DFT results

optPBE-vdW run on PtNiCo2W2Ti2 (space group Cmmm, orthorhombic) finished: unit cell volume (16 atoms) = 221.2 Å³
r²SCAN+rVV10 run on Cd2As2O7 (space group C2/c) finished: unit cell volume (Z = 4) = 597.0 Å³, volume per atom = 13.57 Å³